Crystal  Symmetry  Theory  Remark  Result
cobalt monogermanide  P6/mmm, no. 191  BEEF-vdW  -  unit cell volume (6 atoms) 84.28 Å³; volume per atom 14.05 Å³
Sr2ZrSnO6  I4/m  PBEsol  -  volume of the conventional unit cell 270.2 Å³; number of formula units Z 2
SnZrTiSe₆  Cm, no. 8  rev-vdW-DF2  -  volume of the conventional unit cell 442.6 Å³; number of atoms in the cell 18
CrTiWN3  P-3m1  PBEsol  -  unit cell volume (Z = 2) 111.3 Å³; volume per atom 9.272 Å³
delafossite copper indium oxide  R3̄m, no. 166  PBE  -  volume of the unit cell (hexagonal axes) 171.3 Å³; number of formula units Z 3
TiCuSb  Cmcm, no. 63  r²SCAN  -  volume of the unit cell (Z = 4) 203.4 Å³
scandium orthoaluminate  R3̄, no. 148  MACE-MPA-0 (machine-learned potential)  -  unit cell volume (hexagonal axes, Z = 6) 308.8 Å³; volume per atom 10.29 Å³
Mg₄Sn  Imma, no. 74  r²SCAN  -  cell volume V (Z = 4) 451.0 Å³
NaLi₃N  Fd3̄m, no. 227  r²SCAN  -  conventional cell volume 1260 Å³; number of atoms in the cell 80; volume per atom 15.75 Å³
La₂MgSnO₆  P2₁/c, no. 14  r²SCAN+rVV10  -  unit cell volume 256.8 Å³; number of atoms in the cell 20
RbAl₇O₂N₆  I4̄m2, no. 119  r²SCAN+rVV10  -  volume of the unit cell (32 atoms) 360.0 Å³
InGaPAs  P3m1  PBEsol  -  conventional cell volume 96.00 Å³; number of formula units Z 1; volume per atom 24.00 Å³
EuO  Fm-3m  r²SCAN  -  volume of the unit cell 128.6 Å³; number of formula units Z 4
Zr4CuGe  P4/mcc  r²SCAN  -  unit-cell volume (12 atoms) 236.2 Å³
Pt₂Ag  I4/mmm, no. 139  r²SCAN  -  volume of the unit cell (Z = 2) 95.22 Å³; volume per atom 15.87 Å³
ScPtZn  Cmcm, no. 63  vdW-DF2  -  unit cell volume 223.7 Å³; number of formula units Z 4
BaO₆Br₂  C2/c, no. 15  r²SCAN  -  volume of the conventional unit cell 654.0 Å³; number of atoms in the cell 36
CsLiHfSe₃  P2₁/m, no. 11  r²SCAN+rVV10  -  volume of the conventional unit cell 336.7 Å³; number of formula units Z 2; volume per atom 28.06 Å³
Ba₂LaRuO₆  R3̄, no. 148  PBEsol  not the ground state  cell volume V (hexagonal axes, 30 atoms) 459.5 Å³
FeSi-type PtAl  -  AM05  -  volume of the conventional unit cell 114.9 Å³; number of atoms in the cell 8
In4AlP3Sb2  I-4m2  PBEsol  -  unit-cell volume 556.0 Å³; number of formula units Z 2; volume per atom 27.80 Å³
Tm₅Pt₂Te₂  Cmcm, no. 63  HSE06  -  volume of the unit cell 919.4 Å³; number of atoms in the cell 36
rutile MoO2  P42/mnm  SevenNet-0 (machine-learned potential)  -  cell volume 73.15 Å³; number of formula units Z 2; volume per atom 12.19 Å³
KCoO₂  P4/nmm, no. 129  HISS  not the ground state  cell volume 114.1 Å³; number of atoms in the cell 8
Li8As2Te  Immm  r²SCAN  -  cell volume (Z = 2) 363.9 Å³
TiTaRu₂  P4/mmm, no. 123  PBEsol  -  cell volume V (Z = 1) 59.11 Å³
SrSiF  R-3m  HSEsol  -  volume of the conventional unit cell (hexagonal axes, Z = 6) 352.2 Å³; volume per atom 19.56 Å³
MgCdSTe  P3m1, no. 156  revTPSS  -  unit cell volume 117.6 Å³; number of formula units Z 1; volume per atom 29.39 Å³
Mn₃GeC  Pm3̄m, no. 221  r²SCAN  -  volume of the unit cell 63.90 Å³; number of atoms in the cell 5; volume per atom 12.78 Å³
NaAlSnTe₂Se₂  C2, no. 5  LDA  -  volume of the conventional unit cell 429.7 Å³; number of formula units Z 2; volume per atom 30.69 Å³
NaBaCaAgBr6  R3  r²SCAN  -  cell volume V (hexagonal axes, 30 atoms) 985.3 Å³
LiNa₂H₆  P6̄2m, no. 189  PBEsol  -  unit cell volume 87.38 Å³; number of atoms in the cell 9